DFT results

CaSi2 (Pnma, No. 62) was studied in PBEsol, where its cell volume (Z = 8) equals 517.0 Å³.
IrMg2La (Cmcm, No. 63) was studied in r2SCAN, where its cell volume (16 atoms) equals 367.7 Å³.
Cr2MgSrO8 (I-4m2, No. 119) was studied in HSE06, where its cell volume (Z = 2) equals 325.5 Å³ and its volume per atom equals 13.56 Å³.
AgSbSe2 (P4/mmm, No. 123) was studied in r2SCAN, where its cell volume (4 atoms) equals 94.04 Å³.
NbCu2NaS4 (P-42m, No. 111) was studied in r²SCAN+rVV10, where its cell volume equals 202.6 Å³, its number of atoms in the cell equals 8 and its volume per atom equals 25.32 Å³.
Within r2SCAN, InPd2Tb2 (P4/mbm, No. 127) is found to have a cell volume of 220.0 Å³ and a number of formula units Z of 2.
IrMn3 (P6_3/mmc, No. 194) was studied in LDA, where its cell volume (Z = 2) equals 88.21 Å³.
Within SevenNet-l3i5 (machine-learned potential), CuCo2 (I4/mmm, No. 139) is found to have a cell volume (Z = 2) of 68.39 Å³.
Within PBEsol, LaP2 (Fm-3m, No. 225) is found to have a cell volume (12 atoms) of 301.6 Å³ and a volume per atom of 25.13 Å³.
Within SevenNet-0 (machine-learned potential), SnIn3Cu2Au2 (Pmm2, No. 25) is found to have a cell volume (Z = 1) of 161.4 Å³.
Al4Ni15Ti (P4/mmm, No. 123) was studied in EAM (force field), where its cell volume (20 atoms) equals 242.7 Å³.
Within r2SCAN, Th2CN4 (Immm, No. 71) is found to have a cell volume of 277.1 Å³ and a number of atoms in the cell of 14.
InBAl2P4 (P3m1) was studied in PET-MAD-S 1.6 (machine-learned potential), where its cell volume (Z = 1) equals 156.2 Å³.
Ag2CuIn (P-6m2) was studied in r2SCAN, where its cell volume (4 atoms) equals 70.00 Å³ and its volume per atom equals 17.50 Å³.
Within EAM (force field), TiMo (Amm2) is found to have a cell volume (Z = 8) of 265.2 Å³.
Al2InAs2Sb (I-4m2, No. 119) was studied in SevenNet-l3i5 (machine-learned potential), where its cell volume equals 335.3 Å³ and its number of formula units Z equals 2.
Within LDA, LaLiTe2 (R-3m, No. 166) is found to have a cell volume (hexagonal axes, Z = 3) of 354.1 Å³.
Within LDA, D03 CoFe3 is found to have a cell volume of 168.9 Å³, a number of formula units Z of 4 and a volume per atom of 10.56 Å³.
Within rev-vdW-DF2, MoNbSe4 (P-3m1, No. 164) is found to have a cell volume of 254.5 Å³ and a number of atoms in the cell of 12.
cubic double perovskite ReCrSr2O6 was studied in SevenNet-0 (machine-learned potential), where its cell volume equals 498.8 Å³ and its number of formula units Z equals 4.
Ta3AsSe5 (Cm, No. 8) was studied in optB86b-vdW, where its cell volume equals 391.0 Å³ and its number of atoms in the cell equals 18.
Within PET-OMat-S (machine-learned potential), WZrC2 (R-3m, No. 166) is found to have a cell volume (hexagonal axes, Z = 3) of 138.6 Å³.
Pd2Au (I4/mmm, No. 139) was studied in EAM (force field), where its cell volume (Z = 2) equals 92.83 Å³.
Lu2AgO2 (I4/mmm) was studied in MACE-MPA-0 (machine-learned potential), where its cell volume (10 atoms) equals 172.8 Å³ and its volume per atom equals 17.28 Å³.